Calculated properties

- GaAl7P8 in P3m1: DFT (PBEsol) C13 44.93 GPa, C33 173.7 GPa, C44 36.37 GPa, ν_VRH 0.279, Vickers hardness predicted by an empirical model 6.770 GPa, aggregate compressional wave velocity VP 7.543 km s⁻¹
- LiIrSe2 in P-3m1: DFT (PBEsol) C13 36.99 GPa, C33 67.43 GPa, C44 33.37 GPa, ν_VRH 0.248, aggregate compressional wave velocity VP 3.801 km s⁻¹, isotropic aggregate VS 2.200 km s⁻¹
- Ir2PtPd in P4/mmm: DFT (PBEsol) C13 250.9 GPa, C33 432.5 GPa, C44 180.7 GPa, ν_VRH 0.306, aggregate compressional wave velocity VP 5.024 km s⁻¹, isotropic aggregate VS 2.657 km s⁻¹
- Rb2PtC6N6 in P-31m: r2SCAN meta-GGA C13 13.69 GPa, C33 15.69 GPa, C44 8.75 GPa, ν_VRH 0.379, aggregate compressional wave velocity VP 2.867 km s⁻¹, isotropic aggregate VS 1.268 km s⁻¹